Simulation summary

r²SCAN+U, at the ground state's structure run on Gd₈Lu₄Al₁₇Si₃O₄₅N₃ (space group P1) finished: estimated depth of Ce³⁺'s 5d level below the conduction band = 0.39 eV
r²SCAN+U, at the ground state's structure run on monocalcium aluminate (space group P6₃), site: Ca1 finished: estimated depth of Ce³⁺'s 5d level below the conduction band = 0.45 eV
r²SCAN+U, at the ground state's structure run on Li₄Sr₃Si₂N₆ (space group C2/m) finished: estimated depth of Ce³⁺'s 5d level below the conduction band = 0.97 eV
r²SCAN+U, at the ground state's structure run on Sr3YScO6 (space group R-3c) finished: estimated depth of Ce³⁺'s 5d level below the conduction band = 0.72 eV